Simulation summary

According to r²SCAN, PdAu6Zn5 [Cmmm] has a mean Bader charge on palladium atoms of -0.13 e, a mean Bader charge on gold atoms of -0.50 e and a mean Bader charge on zinc atoms of 0.63 e.

At the r²SCAN level, the Ba-Mg-In compound BaMg3In2 [C2/m] shows a mean Bader charge on barium atoms of 1.22 e, a mean Bader charge on magnesium atoms of 1.20 e and a mean Bader charge on indium atoms of -2.41 e.

At the r²SCAN level, the Y-Pd-Al compound YPd3Al9 [R32] shows a mean Bader charge on yttrium atoms of 1.55 e and a mean Bader charge on aluminum atoms of 1.15 e.

At the r²SCAN level, Pr2ReO5 (praseodymium rhenium oxide) [I4/m] shows a mean Bader charge on praseodymium atoms of 2.27 e, a mean Bader charge on rhenium atoms of 1.94 e and a mean Bader charge on oxygen atoms of -1.30 e.

According to r²SCAN, Cs2RbNp3O12 (cesium rubidium neptunium oxide) [R-3m] has a mean Bader charge on cesium atoms of 0.92 e, a mean Bader charge on rubidium atoms of 0.89 e, a mean Bader charge on neptunium atoms of 2.96 e and a mean Bader charge on oxygen atoms of -0.97 e.

At the r2SCAN+rVV10 level, C12H30I4N2 [C2/m] shows a mean Bader charge on carbon atoms of 0.16 e, a mean Bader charge on hydrogen atoms of 0.06 e, a mean Bader charge on nitrogen atoms of -1.05 e and a mean Bader charge on iodine atoms of -0.37 e.

According to r2SCAN+rVV10, Ca5Si2Te2 [Cmce] has a mean Bader charge on calcium atoms of 1.38 e, a mean Bader charge on silicon atoms of -1.92 e and a mean Bader charge on tellurium atoms of -1.53 e.

At the r2SCAN+rVV10 level, C18H22CuN4O8 [P-1] shows a mean Bader charge on nitrogen atoms of -1.25 e, a mean Bader charge on hydrogen atoms of 0.16 e, a mean Bader charge on copper atoms of 1.18 e, a mean Bader charge on carbon atoms of 0.57 e and a mean Bader charge on oxygen atoms of -1.25 e.

At the r²SCAN level, the Gd-Mg-Rh compound Gd4MgRh [F-43m] shows a mean Bader charge on gadolinium atoms of 0.73 e and a mean Bader charge on rhodium atoms of -2.28 e.

At the r²SCAN level, Zn2SiO4 [I-42d] shows a mean Bader charge on zinc atoms of 1.37 e, a mean Bader charge on silicon atoms of 3.31 e and a mean Bader charge on oxygen atoms of -1.51 e.

According to r²SCAN, the Mg-Ir-Ag compound Mg6IrAg2 [P-3m1] has a mean Bader charge on magnesium atoms of 1.37 e, a mean Bader charge on iridium atoms of -2.84 e and a mean Bader charge on silver atoms of -2.69 e.

At the r²SCAN level, the Ba-Ag-Ga compound Ba2AgGa3 [Fmmm] shows a mean Bader charge on barium atoms of 1.24 e, a mean Bader charge on silver atoms of -0.69 e and a mean Bader charge on gallium atoms of -0.60 e.